Calculated properties

According to r2SCAN+D3(BJ), C₆H₁₆O₁₄ (P1̄, #2) has a cell volume V (Z = 1) of 260.5 Å³. According to r2SCAN, ordered Sn₀.₁₂₅Si₀.₈₇₅ (Cm, #8) has a cell volume V (16 atoms) of 347.2 Å³. According to r2SCAN+rVV10, Y₅AsTe₄ (I4/mmm, #139) has a cell volume V of 561.4 Å³, a number of formula units Z of 2 and a volume per atom of 28.07 Å³. According to PBE0, DyFeO3 (Pnma) has a cell volume V (Z = 4) of 223.6 Å³. At the HSE06 level, Hf3TaAl2C2 (P3m1) shows a cell volume V (Z = 1) of 127.1 Å³. At the PBEsol level, AgFe₂SbTe₄ (I4̄2m, #121) (remark: not the ground state; doubtful: two programs disagree under PBEsol) shows a cell volume V of 464.4 Å³ and a number of formula units Z of 2. According to LDA, calcium tungsten oxide (I4₁/a, #88) has a cell volume V (24 atoms) of 292.3 Å³. At the r2SCAN level, Na₂HPS₄ (P1, #1) shows a cell volume V (Z = 1) of 182.4 Å³. At the r2SCAN level, GdSiO (R3̄m, #166) shows a cell volume V (hexagonal axes) of 320.8 Å³, a number of atoms in the cell of 18 and a volume per atom of 17.82 Å³. At the LDA level, LaZrBiO₆ (P312, #149) shows a cell volume V (Z = 1) of 132.5 Å³ and a volume per atom of 14.72 Å³. At the r2SCAN level, MnFeCo₂Ni₆ (P2₁/m, #11) shows a cell volume V (Z = 2) of 220.1 Å³. At the PBE level, LiICl₂ (R3̄m, #166) shows a cell volume V (hexagonal axes, Z = 3) of 419.8 Å³. According to WC, chalcopyrite CdSnAs2 (I-42d) has a cell volume V (16 atoms) of 446.8 Å³. At the r2SCAN+U+rVV10 level, Tl2NiCoCl6 (P4/mmm) shows a cell volume V of 225.8 Å³ and a number of atoms in the cell of 10. At the HSE06 level, Rb3LuH6 (P21/c) shows a cell volume V (20 atoms) of 436.4 Å³. At the r2SCAN level, Sr₄Bi₂O (I4mm, #107) shows a cell volume V (Z = 2) of 445.0 Å³.